Computed values

InZn (space group I41/amd) by r²SCAN+D3(BJ)-ATM -> atomic volume 19.8 A^3/atom
CmHTe (space group P-6m2) by r²SCAN shifted to the HSE06 gap -> calculated energy difference ΔE (absorption onset minus band gap) 0.31 eV, absorption threshold for vertical transitions at α = 10 μm⁻¹ 2.88 eV, coefficient of direct absorption for 589 nm light 0.00 per μm, limiting efficiency of a 0.5-micrometre-thick solar cell based on the direct absorption spectrum 10.4 %
URuS3 (space group Pnma) by DFT (r2SCAN) -> modulus of the U atomic spin moment with SO coupling 1.78 μ_B
Zr4TiGa3 (space group Pmm2) by DFT (r2SCAN) -> ρλ figure of merit along the worst transport axis 43.5 ×10⁻¹⁶ Ω m²
orthorhombic SrRuO3 (100) on orthorhombic LaCrO3 (100) by r²SCAN+rVV10 -> shortest interatomic distance across the interface 1.97 Å, dipole potential step across the interface 0.33 eV
Sr2Ni4GeAs3 (space group P-4m2) by DFT (r2SCAN) -> reflectance trough wavelength 440 nm, reflectance at the dip 24 %
ScGa7N8 (space group Cm), V_N, site 2a at 0.76 0 0.65, in the growth that favours it most by r²SCAN with HSE06 band edges (remark: further charges may be stable) -> defect formation energy E^f for a mid-gap Fermi level 1.30 eV
K2TlPO4 (space group Imm2) by DFT (PBEsol) (remark: doubtful) -> conduction-band effective mass 1.09 m_e
CsRb2WCl8 (space group P-1) by r²SCAN+U+rVV10 -> atomic volume 30.9 A^3/atom
tetragonal BaO2 (space group I4/mmm), +3.6% shear strain between [001] and [110] by DFT (r2SCAN) -> calculated bandgap 2.69 eV
Hf2Ni2Sn (space group Cmmm) by DFT (r2SCAN) -> Hf 5d orbital occupancy per atom 3.1, occupied Hf 5d band centre relative to EF -2.62 eV, Ni 3d orbital occupancy per atom 8.8, occupied Ni 3d band centre relative to EF -2.47 eV, Sn 5s orbital occupancy per atom 1.4, occupied Sn 5s band centre relative to EF -8.05 eV
Sn4GeTe5 (space group I4/mmm) by MS0 -> formation enthalpy -0.19 eV atom⁻¹
fergusonite YNbO4, Ru_Y, 1 in 4 by hybrid DFT (HSE06) -> lattice parameter along the a axis 6.992 Å, unit-cell parameter b 10.94 Å, length of lattice vector c 5.044 Å, average distance from the impurity site to the 8 nearest atoms 2.318 Å, relative variation of the volume per atom -1.475 %
Pt3GaB (space group P2_1/m) by DFT (r2SCAN) -> ε2^inter(3 eV) 13, ε2^inter(5 eV) 9.8
NiVF6 (space group R-3) by SevenNet-l3i5 (machine-learned potential) (remark: not the ground state; without LO-TO splitting) -> highest-frequency Γ mode without LO–TO splitting 632 cm⁻¹
WPt2 (space group Immm), -2.25% uniaxial strain along [100], other dimensions held by EAM (force field) -> lowest optical phonon frequency at Γ (imaginary shown as negative) 70.91 cm⁻¹